Computed values

gamma-VH2; PET-OMAD-S (machine-learned potential); unit-cell volume (12 atoms) 72.10 Å³
monoclinic GePN3 (space group Cc, #9); hybrid DFT (HSE06); volume of the conventional unit cell 240.2 Å³; number of formula units Z 4
orthorhombic Co2BO4 (space group Imma, #74); r2SCAN+U; cell volume 233.2 Å³; number of atoms in the cell 28; volume per atom 8.330 Å³
rhombohedral ZnHfN2 (space group R-3m, #166); DFT (PBEsol); volume of the unit cell (hexagonal axes, Z = 3) 163.8 Å³
monoclinic PdSeS (space group P2_1/c, #14); r2SCAN+rVV10; volume of the unit cell (12 atoms) 246.5 Å³
RbCl2F (space group P4/mmm); DFT (LDA); unit-cell volume 97.29 Å³; number of atoms in the cell 4
L11 CoPt; DFT (r2SCAN); conventional cell volume (hexagonal axes) 80.34 Å³; number of atoms in the cell 6
tetragonal Ba3Nb2S7 (space group I4/mmm, #139); r2SCAN+rVV10; conventional cell volume (24 atoms) 591.1 Å³; volume per atom 24.63 Å³
rhombohedral Ac2SH4 (space group R-3m, #166); PET-OMat-S+D3(BJ) (machine-learned potential); unit cell volume (hexagonal axes, Z = 3) 322.7 Å³
orthorhombic CaYGaSi (space group Amm2, #38); PET-MAD-S 1.6 (machine-learned potential); unit cell volume (Z = 2) 190.3 Å³
TaPt2 (space group Immm); DFT (r2SCAN); unit-cell volume 94.74 Å³; number of formula units Z 2
tetragonal SmAgGa3 (space group I-4m2, #119); MACE-MPA-0 (machine-learned potential); unit-cell volume 199.0 Å³; number of formula units Z 2; volume per atom 19.90 Å³